orthorhombic IrB₂(001) in Pmmn, 8.0 Å thick by DFT (LDA) => work function 4.71 eV
skutterudite Sn₃Ir₂Se₃, 300 K by DFT-r2SCAN => lattice thermal conductivity (a) 7.3 W/(m K), lattice thermal conductivity (b) 7.3 W/(m K), lattice thermal conductivity (c) 8.0 W/(m K)